Formula; Space group; Case; Functional; Remark; Substitutional energy [eV]
LaTiNbO₆; C2, No. 5; S at the O position (S_O) (site 2 of 6), 1-in-24 replacement; HSE06; doubtful: the cells may differ in a second way, such as a distortion that only some of them made, so their differences needn't come from the stated change; 3.27
BaO₂; Cmce, No. 64; S at the O position (S_O) (site 1 of 2), 1-in-16 replacement; HSE06; doubtful: it includes the strain energy of another functional's geometry; 0.49